Simulation summary

According to r²SCAN, SnW₂VTa₄S₂ (P4/mmm, No. 123) has a bulk elastic modulus of 114 GPa.